Computed values

Crystal & Space group & Method & R at λ = 450 nm [%] & R at λ = 550 nm [%] & R at λ = 633 nm [%] & R at λ = 650 nm [%] \\
\hline
Nb5P4 & I4/m & DFT (r2SCAN) & 44 & 46 & 51 & 53 \\
Ba$_3$Zn$_2$As$_2$P$_2$ & C2/m & r2SCAN+rVV10 & 40 & 38 & 35 & 34 \\
Mg$_3$Ru$_2$IrSn$_3$ & P-62m & DFT (r2SCAN) & 35 & 45 & 50 & 51 \\
Zr$_2$Ge & I4/mmm & DFT (r2SCAN) & 48 & 52 & 56 & 56 \\
LaIn$_3$ & P6$_3$/mmc & DFT (r2SCAN) & 67 & 72 & 73 & 73 \\
La$_2$Rh$_3$AuSn$_4$ & P-4m2 & DFT (r2SCAN) & 37 & 49 & 48 & 49 \\
Y$_6$NiTe$_5$ & C2/m & r2SCAN+rVV10 & 31 & 26 & 25 & 25 \\
FeCo$_5$Ga$_4$ & P4/mmm & DFT (r2SCAN) & 51 & 52 & 51 & 51 \\
Hf2Ni2Sb & P4/mbm & DFT (r2SCAN) & 47 & 53 & 57 & 58 \\
Ta$_3$Nb$_3$Rh$_2$ & R32 & DFT (r2SCAN) & 67 & 66 & 65 & 66 \\
Ba$_2$ZnTcO$_6$ & Fm-3m & DFT (r2SCAN) & 29 & 22 & 20 & 21 \\
SrVP & P4/nmm & r2SCAN+rVV10 & 36 & 39 & 40 & 39 \\
MgPt$_3$Ga$_3$ & R-3 & DFT (r2SCAN) & 56 & 56 & 57 & 56 \\
HfZr$_3$Ge$_2$ & Fmm2 & DFT (r2SCAN) & 46 & 48 & 49 & 49 \\
Mg$_5$Ir$_3$ & Cmmm & DFT (r2SCAN) & 58 & 62 & 67 & 67 \\
CaPdIn4 & Pmma & DFT (r2SCAN) & 72 & 70 & 72 & 72 \\